Within r2SCAN, FeRh5Ni2 [I4/mmm] is found to have a unit cell volume of 207.3 Å³, a number of atoms in the cell of 16 and a volume per atom of 12.95 Å³.